DFT results

| crystal | space group | method | result |
|---|---|---|---|
| monoclinic Ga3PdCa3 | C2/m, #12 | r2SCAN | nearest neighbours (Ga–Ga) 2.55 Å; nearest neighbours (Pd–Ga) 2.55 Å; nearest neighbours (Ca–Ga) 3.10 Å |
| hexagonal Ru12La2P7 | P-6, #174 | r2SCAN | nearest neighbours (Ru–P) 2.21 Å; nearest neighbours (La–P) 3.00 Å |
| tetragonal Zn12Tb | I4/mmm, #139 | r2SCAN | nearest neighbours (Zn–Zn) 2.55 Å; nearest neighbours (Tb–Zn) 3.11 Å |
| cubic Hf3NpBa4O12 | Im-3m, #229 | r2SCAN | nearest neighbours (Hf–O) 2.05 Å; nearest neighbours (Np–O) 2.20 Å; nearest neighbours (Ba–O) 3.00 Å |